Formula & Space group & Method & Remark & Result \\
\hline
Tl2CaCdF6 & Pmma & r²SCAN+rVV10 & - & cell volume V (20 atoms) 331.0 Å³ \\
HfZrSnS$_6$ & Cm & DFT (LDA) & - & cell volume V (Z = 2) 387.2 Å³; volume per atom 21.51 Å³ \\
TaTiPtAl$_3$ & P6$_3$mc & BLYP & - & cell volume V (Z = 2) 194.2 Å³ \\
Nb$_4$WMo$_3$ & P4/mmm & r²SCAN+SOC & - & cell volume V 133.8 Å³; number of formula units Z 1 \\
PbGe$_3$ & R$\bar{3}$m & hybrid DFT (HSE06) & - & cell volume V (hexagonal axes) 652.7 Å³; number of formula units Z 6 \\
Al$_2$B & P6$_3$/mmc & HSE06+D3(BJ) & - & cell volume V 88.65 Å³; number of atoms in the cell 6; volume per atom 14.77 Å³ \\
CdHgS$_2$ & R3m & PET-OMat-S (machine-learned potential) & - & cell volume V (hexagonal axes, 12 atoms) 318.6 Å³ \\
HgPbTe$_2$ & P4/mmm & SCAN+rVV10 & - & cell volume V 122.1 Å³; number of atoms in the cell 4 \\
SrMgZnN$_2$ & C2/m & DFT (r2SCAN) & - & cell volume V (Z = 4) 306.4 Å³ \\
NiPd$_5$ & P$\bar{6}$2m & hybrid DFT (HSE06) & - & cell volume V 87.81 Å³; number of atoms in the cell 6 \\
CoV3O8 & Iba2 & r²SCAN+U & - & cell volume V 1185 Å³; number of atoms in the cell 96 \\
BaAl$_2$SiTe$_6$ & P1 & HSEsol & - & cell volume V (10 atoms) 329.5 Å³; volume per atom 32.95 Å³ \\
In$_3$GaAl$_2$Te$_6$ & Cm & SevenNet-l3i5+D3(BJ) (machine-learned potential) & - & cell volume V (24 atoms) 773.1 Å³; volume per atom 32.21 Å³ \\
PtGa & P213 & DFT-PBE & - & cell volume V (8 atoms) 122.6 Å³ \\
CdZn$_3$S$_3$O & Amm2 & DFT-PBEsol & - & cell volume V 307.6 Å³; number of atoms in the cell 16; volume per atom 19.22 Å³ \\
AgAuGa2Te4 & I-4 & DFT (r2SCAN) & - & cell volume V 485.4 Å³; number of formula units Z 2 \\
ScInO3 & R3c & DFT-PBE & - & cell volume V (hexagonal axes, 30 atoms) 378.9 Å³ \\
AuGaS$_2$ & Ibam & HSE06+D3 & - & cell volume V (Z = 4) 330.7 Å³ \\
LiTiPdAl & F-43m & PET-OMAD-S (machine-learned potential) & - & cell volume V (Z = 4) 227.9 Å³; volume per atom 14.24 Å³ \\
Pb$_2$SbNbO$_6$ & Pmm2 & rVV10 & - & cell volume V 167.9 Å³; number of formula units Z 1 \\
Mg8TiSi3S16 & Pm & DFT-PBEsol & - & cell volume V (Z = 1) 557.4 Å³; volume per atom 19.91 Å³ \\
BaAl2Se4 & Cccm & DFT (r2SCAN) & - & cell volume V 819.6 Å³; number of formula units Z 4 \\
BaIrAl$_2$ & Cmcm & DFT (r2SCAN) & - & cell volume V (Z = 4) 384.3 Å³ \\
In$_3$PAs$_2$ & I$\bar{4}$m2 & DFT (LDA) & - & cell volume V (12 atoms) 319.0 Å³; volume per atom 26.58 Å³ \\
Na2AgIn2 & R-3m & DFT (r2SCAN) & - & cell volume V (hexagonal axes, 15 atoms) 341.1 Å³; volume per atom 22.74 Å³ \\
cubic CsGeI3 & Pm-3m & AM05 & - & cell volume V (Z = 1) 206.8 Å³ \\
KLaBaF6 & P3 & PET-MAD-S 1.6 (machine-learned potential) & doubtful & cell volume V 146.4 Å³; number of formula units Z 1; volume per atom 16.27 Å³ \\
Ruddlesden–Popper Sr$_3$V$_2$O$_7$ & I4/mmm & DFT (r2SCAN) & - & cell volume V 297.4 Å³; number of atoms in the cell 24 \\
PdGeTe & Pmn2$_1$ & r²SCAN+SOC & - & cell volume V (6 atoms) 131.1 Å³ \\
VPt3 & Pm-3m & vdW-DF-cx & - & cell volume V (4 atoms) 58.44 Å³; volume per atom 14.61 Å³ \\
NaTlS5 & Cm & DFT-PBEsol & - & cell volume V (Z = 2) 330.6 Å³ \\
cubic perovskite RbMgF$_3$ & Pm$\bar{3}$m & rev-vdW-DF2 & - & cell volume V 68.25 Å³; number of atoms in the cell 5 \\